alpha-quartz GeO2 by LAK => unit-cell volume 124.7 Å³, number of formula units Z 3
Lu2CuAl3 (space group Cm) by rev-vdW-DF2 => volume of the conventional unit cell (12 atoms) 228.7 Å³
In2SeS (space group R3m) by HSEsol => unit cell volume (hexagonal axes, 12 atoms) 334.9 Å³
C2Si3 (space group Cm) by PET-MAD-S 1.6 (machine-learned potential) => cell volume V 237.3 Å³, number of formula units Z 4